DFT results

## Co8AgNiPt2 (space group No. 10), -2% [010] uniaxial strain
PBEsol+DMFT results
electronic specific heat coefficient: 260.2 mJ/(mol K²)

## GaCoRuTa (space group No. 216), (111) in-plane biaxial strain of +2%, no out-of-plane cell relaxation
PBEsol+DMFT results
electronic specific heat coefficient: 19.724 mJ/(mol K²)

## CuPb2O3 (space group No. 71)
PBEsol+DMFT results
electronic specific heat coefficient: 2.202 mJ/(mol K²)

## VSi2C3 (space group No. 36), Cmc21-ordered, unlike-pair fraction 33%
PBEsol+DMFT results
electronic specific heat coefficient: 7.458 mJ/(mol K²)

## full-Heusler GaFe2Cr
PBEsol+DMFT results
electronic specific heat coefficient: 39.532 mJ/(mol K²)

## Fe5Cr3 (space group No. 65)
PBEsol+DMFT results
electronic specific heat coefficient: 52.752 mJ/(mol K²)

## IrNb (space group No. 123)
PBEsol+DMFT results
electronic specific heat coefficient: 4.154 mJ/(mol K²)

## Pd3Ir (space group No. 221)
PBEsol+DMFT results
electronic specific heat coefficient: 11.800 mJ/(mol K²)

## Bi2CoZr3Hf3 (space group No. 189)
PBEsol+DMFT results
electronic specific heat coefficient: 16.722 mJ/(mol K²)

## RhSrGe3 (space group No. 107)
PBEsol+DMFT results
electronic specific heat coefficient: 4.185 mJ/(mol K²)

## FePb4 (space group P4/mcc), on the lattice of FeSn4
PBEsol+DMFT results
electronic specific heat coefficient: 9.935 mJ/(mol K²)

## RuPrGe (space group No. 129)
PBEsol+DMFT results
electronic specific heat coefficient: 5.334 mJ/(mol K²)

## Au2RhNb2 (space group No. 71)
PBEsol+DMFT results
electronic specific heat coefficient: 8.630 mJ/(mol K²)

## PtIr3Ti4Ge4 (space group No. 215)
PBEsol+DMFT results
electronic specific heat coefficient: 41.10 mJ/(mol K²)

## V2ZrTiSe8 (space group No. 10), at 1 gigapascals
PBEsol+DMFT results
electronic specific heat coefficient: 45.12 mJ/(mol K²)

## BiCoNb3 (space group No. 11)
PBEsol+DMFT results
electronic specific heat coefficient: 11.090 mJ/(mol K²)